Computed values

Q: What does r2SCAN+rVV10 give for C2H10Br2N4OS2 (P2/c, #13)?
A: The nearest neighbours (H–O) is 0.98 Å, the nearest neighbours (H–N) is 1.02 Å, the nearest neighbours (C–N) is 1.31 Å, the nearest neighbours (C–S) is 1.78 Å and the nearest neighbours (H–Br) is 2.27 Å.

Q: What does r2SCAN+rVV10 give for Ca8Bi5S (I-4, #82)?
A: The nearest neighbours (Ca–S) is 2.95 Å and the nearest neighbours (Ca–Bi) is 3.14 Å.

Q: What does r2SCAN+rVV10 give for Rb3Sc2PuSe6 (C2/m, #12)?
A: The nearest neighbours (Sc–Se) is 2.75 Å, the nearest neighbours (Pu–Se) is 2.90 Å and the nearest neighbours (Rb–Se) is 3.31 Å.

Task: estimate the r2SCAN meta-GGA result for Y2ZrNi9 (R-3m).
Answer: nearest neighbours (Ni–Ni) 2.40 Å, nearest neighbours (Y–Ni) 2.79 Å and nearest neighbours (Zr–Ni) 2.80 Å

Task: estimate the r2SCAN meta-GGA result for CaBiO(CO3)F (Pcca).
Answer: nearest neighbours (C–O) 1.27 Å, nearest neighbours (Bi–O) 2.28 Å and nearest neighbours (Ca–F) 2.29 Å

Q: What does r2SCAN+U give for Cs2CoU3O12 (R-3m, #166)?
A: The nearest neighbours (Co–O) is 1.87 Å, the nearest neighbours (U–O) is 1.98 Å and the nearest neighbours (Cs–O) is 3.25 Å.

Q: What does r2SCAN+rVV10 give for SrAsSe2F (P4/nmm, #129)?
A: The nearest neighbours (As–Se) is 2.35 Å and the nearest neighbours (Sr–F) is 2.46 Å.

Task: estimate the r2SCAN meta-GGA result for Ni2PdZn8 (C2/m, #12).
Answer: nearest neighbours (Ni–Zn) 2.50 Å, nearest neighbours (Zn–Zn) 2.55 Å and nearest neighbours (Pd–Zn) 2.67 Å

Q: What does r2SCAN+rVV10 give for Rb3Pm3PaS8 (R-3m, #166)?
A: The nearest neighbours (Pa–S) is 2.75 Å, the nearest neighbours (Pm–S) is 2.83 Å and the nearest neighbours (Rb–S) is 3.34 Å.

Q: What does r2SCAN meta-GGA give for CaTa2Al4 (I4/mmm, #139)?
A: The nearest neighbours (Ta–Ta) is 2.72 Å, the nearest neighbours (Al–Al) is 2.76 Å and the nearest neighbours (Ca–Al) is 2.95 Å.

Q: What does r2SCAN+rVV10 give for BaNiGa (C2/m, #12)?
A: The nearest neighbours (Ni–Ga) is 2.40 Å and the nearest neighbours (Ba–Ni) is 3.00 Å.

Q: What does r2SCAN+rVV10 give for Fr5PaSe5 (C2/m)?
A: The nearest neighbours (Pa–Se) is 2.75 Å and the nearest neighbours (Fr–Se) is 3.39 Å.